First-principles data

BaMoSe3 in No. 194, external pressure of 2 GPa by MS1 -> average DOS within approximately ±0.2 eV of the Fermi level 0.389 states/eV per atom, spin polarization near the Fermi level 64.83 %, highest spin magnetic moment among all atomic sites 1.323 Bohr magnetons